r²SCAN predicts that Ga3Al2N2P3 [I-4m2, #119] has a unit cell volume (20 atoms) of 320.8 Å³.
r2SCAN+rVV10 predicts that KSrCl3 [Cmcm] has a volume of the conventional unit cell (20 atoms) of 594.2 Å³ and a volume per atom of 29.71 Å³.
r²SCAN predicts that BaPtIrGe2 [I-4m2] has a cell volume (Z = 2) of 220.0 Å³.
PBEsol gives Fe5PtPd3Ni [P4mm, #99] a unit-cell volume of 127.9 Å³ and a number of formula units Z of 1.
PW91 gives indium monoantimonide-I a volume of the conventional unit cell (Z = 4) of 291.6 Å³.
r²SCAN predicts that Ca5(PO4)3F [P63/m] has a cell volume (Z = 2) of 521.6 Å³.
PET-OMat-S (machine-learned potential) predicts that alpha-quartz SiO2 [P3221] has a unit cell volume of 119.6 Å³ and a number of atoms in the cell of 9.
PBE gives In2AsSb [R-3m, #166] a unit-cell volume (hexagonal axes) of 316.7 Å³ and a number of formula units Z of 3.